{"formula": "AuScI4", "sg": "C2/m, monoclinic", "xc": "PBE+D3(BJ)", "volume of the conventional unit cell [Å³]": 417.5, "number of formula units Z": 2}
{"formula": "Sc8Se3S3", "sg": "C2/m, monoclinic", "xc": "MACE-MPA-0 (machine-learned potential)", "volume of the conventional unit cell [Å³]": 580.1, "number of atoms in the cell": 28}